formula & space group & method & remark & result \\
\hline
cubic FeBiO$_3$ (iron bismuth oxide) & Pm$\bar{3}$m & r2SCAN meta-GGA & - & unit cell volume (5 atoms) 57.78 Å³ \\
orthorhombic LuMnB$_2$ (lutetium manganese boride) & Pnma & r2SCAN meta-GGA & - & unit cell volume (Z = 4) 184.5 Å³; volume per atom 11.53 Å³ \\
monoclinic Li$_3$Tl$_2$Br$_5$ (lithium thallium bromide) & C2/m & optB88-vdW & - & unit cell volume (20 atoms) 552.6 Å³ \\
trigonal InGaP$_2$ (indium gallium phosphide) & P3m1 & LAK & - & unit cell volume 95.33 Å³; number of formula units Z 1 \\
AcHfTaO6 & P312 & r2SCAN meta-GGA & - & unit cell volume 134.8 Å³; number of atoms in the cell 9; volume per atom 14.98 Å³ \\
monoclinic La$_2$ScAlO$_6$ (lanthanum scandium aluminum oxide) & C2/m & WC & - & unit cell volume 239.1 Å³; number of atoms in the cell 20; volume per atom 11.96 Å³ \\
trigonal ScInAlN$_3$ (scandium indium aluminum nitride) & P3m1 & rSCAN & - & unit cell volume (6 atoms) 64.53 Å³ \\
hexagonal AgVS$_2$ (silver vanadium sulfide) & P6$_3$/mmc & r2SCAN meta-GGA & - & unit cell volume (Z = 2) 138.8 Å³; volume per atom 17.35 Å³ \\
monoclinic intermetallic BaCaPd & P2$_1$/m & vdW-DF3-opt2 & - & unit cell volume 215.0 Å³; number of atoms in the cell 6; volume per atom 35.84 Å³ \\
Y2AsP & P4/mmm & r2SCAN meta-GGA & - & unit cell volume (4 atoms) 95.24 Å³ \\
YSi2 & P6/mmm & r²SCAN+rVV10 & - & unit cell volume (3 atoms) 56.85 Å³; volume per atom 18.95 Å³ \\
orthorhombic GeSiO$_4$ & Cmmm & r2SCAN meta-GGA & - & unit cell volume 102.3 Å³; number of formula units Z 2; volume per atom 8.528 Å³ \\
monoclinic HfZr$_2$TaTe$_8$ (hafnium zirconium tantalum telluride) & C2/m & r²SCAN+rVV10 & - & unit cell volume (24 atoms) 717.5 Å³ \\
monoclinic BiSrBS$_4$ & C2/m & GGA-PBEsol & - & unit cell volume (28 atoms) 622.8 Å³ \\
tetragonal intermetallic PdNi$_2$In & P4/mmm & GGA-PBEsol & - & unit cell volume 54.43 Å³; number of formula units Z 1 \\
rhombohedral dibarium nitride (Ba$_2$N) & R$\bar{3}$m & rev-vdW-DF2 & - & unit cell volume (hexagonal axes) 304.5 Å³; number of formula units Z 3 \\
rhombohedral HfTa$_2$CrC$_3$ (hafnium tantalum chromium carbide) & R3m & r2SCAN meta-GGA & doubtful: a missing or small moment may come from starting with too little spin, or none & unit cell volume (hexagonal axes, 21 atoms) 250.3 Å³ \\
cubic intermetallic Er$_2$CuAl & Fm$\bar{3}$m & r²SCAN+rVV10 & - & unit cell volume 341.9 Å³; number of formula units Z 4 \\
Zr4Sb2O13 & C2/c & r2SCAN meta-GGA & - & unit cell volume 892.2 Å³; number of formula units Z 4; volume per atom 11.74 Å³ \\
monoclinic Sr$_2$NaIO$_6$ & P2$_1$/c & r2SCAN meta-GGA & - & unit cell volume (Z = 2) 272.0 Å³; volume per atom 13.60 Å³ \\
monoclinic PbHfH$_6$ (lead hafnium hydride) & C2/m & RPBE & - & unit cell volume (Z = 2) 150.2 Å³ \\
2H-tungsten ditelluride & P6$_3$/mmc & DFT-LDA & - & unit cell volume (Z = 2) 145.3 Å³; volume per atom 24.21 Å³ \\
sodalite-type Al$_6$Sr$_4$O$_{12}$Te & - & r2SCAN meta-GGA & - & unit cell volume 828.9 Å³; number of formula units Z 2 \\
tetragonal In$_4$GaAs$_2$Sb$_3$ & I$\bar{4}$m2 & GGA-PBEsol & - & unit cell volume 615.4 Å³; number of formula units Z 2; volume per atom 30.77 Å³ \\